{"formula": "In₂IClBr₄", "sg": "P1, triclinic", "xc": "LDA", "cell volume [Å³]": 245.1, "number of atoms in the cell": 8}
{"formula": "Sc₂SiTe", "sg": "R-3m, rhombohedral", "xc": "r2SCAN+rVV10", "cell volume (hexagonal axes) [Å³]": 275.0, "number of formula units Z": 3}
{"formula": "CoP", "sg": "Pnma", "xc": "PBEsol", "cell volume [Å³]": 88.48, "number of formula units Z": 4}
{"formula": "La₂Sb", "sg": "I4/mmm, tetragonal", "xc": "PET-OMat-S (machine-learned potential)", "cell volume (Z = 4) [Å³]": 395.1}
{"formula": "AsTeSe₂", "sg": "P1, triclinic", "xc": "vdW-DF-cx", "cell volume [Å³]": 226.6, "number of formula units Z": 2}
{"formula": "rock-salt MgSe", "xc": "PW91", "cell volume [Å³]": 166.8, "number of formula units Z": 4}
{"formula": "BaCO₃", "sg": "R32, rhombohedral", "xc": "MACE-MPA-0 (machine-learned potential)", "cell volume (hexagonal axes) [Å³]": 264.6, "number of atoms in the cell": 15}
{"formula": "Au₂AlSn", "sg": "P-6m2, hexagonal", "xc": "PW91", "cell volume (Z = 1) [Å³]": 85.24, "volume per atom [Å³]": 21.31}
{"formula": "Cs₂OsO₄", "sg": "Cmcm, orthorhombic", "xc": "r2SCAN+rVV10", "cell volume (28 atoms) [Å³]": 669.2}
{"formula": "Y₂Ir₆B", "sg": "Fm-3m, cubic", "xc": "HSE06", "cell volume [Å³]": 544.4, "number of formula units Z": 4}
{"formula": "In₂B₂AsSb₃", "sg": "P-4m2, tetragonal", "xc": "HSEsol", "cell volume (Z = 1) [Å³]": 188.4}
{"formula": "Bi₂ZrO₅", "sg": "P2₁/c, monoclinic", "xc": "r2SCAN+rVV10", "cell volume (32 atoms) [Å³]": 438.1}
{"formula": "Nb3Co2In3", "sg": "P-62m", "xc": "HSE06", "cell volume [Å³]": 138.3, "number of atoms in the cell": 8, "volume per atom [Å³]": 17.29}
{"formula": "Al₂IrO₆", "sg": "P4₂/mnm, tetragonal", "xc": "r2SCAN+rVV10", "cell volume (18 atoms) [Å³]": 169.4}
{"formula": "Au₂SiSe₂S", "sg": "Cmc2₁, orthorhombic", "xc": "r2SCAN", "cell volume (Z = 4) [Å³]": 632.0}
{"formula": "In₂Al₄Sb₃As₃", "sg": "P3m1, trigonal", "xc": "r2SCAN", "cell volume (12 atoms) [Å³]": 334.0, "volume per atom [Å³]": 27.83}
{"formula": "La3As2O7Cl", "sg": "P42/mnm", "xc": "r2SCAN", "cell volume [Å³]": 951.6, "number of atoms in the cell": 52, "volume per atom [Å³]": 18.30}
{"formula": "ScB4", "sg": "P4/mbm", "xc": "PBE", "cell volume (20 atoms) [Å³]": 188.6}
{"formula": "TiIn", "sg": "P4/mmm, tetragonal", "xc": "PET-OMAD-S (machine-learned potential)", "cell volume (Z = 1) [Å³]": 36.90, "volume per atom [Å³]": 18.45}
{"formula": "Hg₂SSe", "sg": "P3m1, trigonal", "xc": "TPSS", "cell volume [Å³]": 115.7, "number of formula units Z": 1}
{"formula": "LaYNiI", "sg": "Pnma, orthorhombic", "xc": "r2SCAN+rVV10", "cell volume [Å³]": 455.4, "number of atoms in the cell": 16}
{"formula": "CaPt2B2C", "sg": "I4/mmm", "xc": "r2SCAN", "cell volume [Å³]": 155.1, "number of formula units Z": 2}
{"formula": "MoO3", "sg": "R3", "xc": "r2SCAN+U", "cell volume (hexagonal axes, Z = 12) [Å³]": 828.0}
{"formula": "Zr₅CuPb₃", "sg": "P6₃/mcm, hexagonal", "xc": "r2SCAN+rVV10", "cell volume (Z = 2) [Å³]": 388.6, "volume per atom [Å³]": 21.59}
{"formula": "HfZr₂Cr", "sg": "Pmmm, orthorhombic", "xc": "PBEsol", "cell volume [Å³]": 76.87, "number of formula units Z": 1, "volume per atom [Å³]": 19.22}
{"formula": "Cd6S5Se", "sg": "R3m", "xc": "PBEsol", "cell volume (hexagonal axes, 36 atoms) [Å³]": 913.3}
{"formula": "Rh₃Al", "sg": "P6₃/mmc, hexagonal", "xc": "PET-MAD-S 1.6 (machine-learned potential)", "cell volume [Å³]": 109.0, "number of atoms in the cell": 8}
{"formula": "Cs2RbGaF6", "sg": "Fm-3m", "xc": "PBEsol", "cell volume (Z = 4) [Å³]": 760.0}
{"formula": "MgNi", "sg": "P4/mmm", "xc": "HISS", "cell volume [Å³]": 27.16, "number of formula units Z": 1, "volume per atom [Å³]": 13.58}
{"formula": "In₆N₄PAs", "sg": "P3m1, trigonal", "xc": "OFR2", "cell volume [Å³]": 225.9, "number of atoms in the cell": 12}
{"formula": "Ru₅Al₃", "sg": "Cmmm, orthorhombic", "xc": "PBEsol", "cell volume (Z = 2) [Å³]": 214.2, "volume per atom [Å³]": 13.39}
{"formula": "Cd₄ZnTe₅", "sg": "R3m, rhombohedral", "xc": "PBEsol", "cell volume (hexagonal axes) [Å³]": 988.2, "number of atoms in the cell": 30}